- trigonal ScNb4C4N (space group P3m1): linear response in r2SCAN dimensionless e-ph coupling constant 0.93
- tetragonal Nb4Ru4Ir (space group I4/mmm): DFT-r2SCAN plasma energy 4.25 eV, root-mean-square Fermi velocity 4.22 ×10⁵ m/s, interconnect figure of merit ρλ 12.3 ×10⁻¹⁶ Ω m², ω_p,min 3.14 eV, max. plasma freq. 5.89 eV, resistivity × MFP along the best axis 6.58 ×10⁻¹⁶ Ω m²
- hexagonal Ca3Rh (space group P63/m): DFT-r2SCAN plasma energy 2.33 eV, root-mean-square Fermi velocity 3.91 ×10⁵ m/s, interconnect figure of merit ρλ 36.9 ×10⁻¹⁶ Ω m², ω_p,min 2.32 eV, max. plasma freq. 2.36 eV, resistivity × MFP along the best axis 36.3 ×10⁻¹⁶ Ω m²
- monoclinic Rb3Ta2AsS11 (space group Cc): DFT-HSE06 calculated minimum direct band gap 2.85 eV, calculated E_g^SOC 2.75 eV, calculated smallest direct gap including spin–orbit coupling (SOC) 2.83 eV; vs expt.: optical gap = 2.21 eV (powder, electronic absorption spectroscopy)